Computed values

At the DFT-PBEsol level, NbMoCo (P1) shows a unit cell volume of 172.4 Å³ and a number of atoms in the cell of 12.
At the r2SCAN+rVV10 level, AuRuTe4 (P2/m) shows a unit cell volume (6 atoms) of 158.0 Å³ and a volume per atom of 26.33 Å³.
At the MACE-MPA-0 (machine-learned potential) level, Ba2SnGeO6 (P21) shows a unit cell volume of 369.8 Å³ and a number of formula units Z of 2.
At the DFT-r2SCAN level, Co7Ni6 (R-3m) shows a unit cell volume (hexagonal axes, Z = 3) of 432.9 Å³.